When PdRhS2I2 in C2/m is calculated with r2SCAN+rVV10, the net magnetic moment is 0.0 μB per atom.

We ran optB86b-vdW on NbOI2Cl in C2 and found that its volume is 29 Å³ per atom.

We ran RPBE on Li4Fe2Zr2O9 in Cmmm (compare: mixture) and found that its volume in RPBE is 11.47 Å³ per atom, its formation energy in RPBE is -2.163 eV per atom and its largest moment on an atom in RPBE is 3.63 μB.

We ran r2SCAN on Rb4MgI6 in R-3c and found that its density is 3.78 g/cm³, its energy above competing phases is 4 meV/atom and its cohesive energy is 2.71 eV/atom.

When ThBeSi in I41md is calculated with r2SCAN+rVV10, the volume is 19 Å³ per atom.

We ran r2SCAN+rVV10 on TlBiSe2 in R3m and found that its formation energy is -0.5 eV per atom.

When GeH3I in Cmc21 is calculated with HSE06, the computed least direct gap is 4.55 eV.

We ran r2SCAN on Cs4MgBr6 in R-3c and found that its density is 3.80 g/cm³, its energy above competing phases is 9 meV/atom and its cohesive energy is 3.09 eV/atom.